[r²SCAN] monoclinic Sr2Cu2In (C2/c, No. 15): ε_2 at 0.5 eV excluding the intraband (Drude) term = 82, ε_2 at 0.75 eV excluding the intraband (Drude) term = 51, ε_2 at 1 eV excluding the intraband (Drude) term = 38, ε_2 at 1.25 eV excluding the intraband (Drude) term = 31, ε_2 at 1.5 eV excluding the intraband (Drude) term = 21, ε_2 at 2 eV excluding the intraband (Drude) term = 12
[r²SCAN] tetragonal SrScPd (P4/nmm, No. 129): ε_2 at 3 eV excluding the intraband (Drude) term = 6.0, ε_2 at 5 eV excluding the intraband (Drude) term = 6.0
[r²SCAN] hexagonal Fe6Ge2P (P-62m, No. 189): ε_2 at 3 eV excluding the intraband (Drude) term = 12, ε_2 at 5 eV excluding the intraband (Drude) term = 9.3
[r²SCAN] tetragonal WMo6Cr (P4/mmm, No. 123): ε_2 at 3 eV excluding the intraband (Drude) term = 24, ε_2 at 5 eV excluding the intraband (Drude) term = 20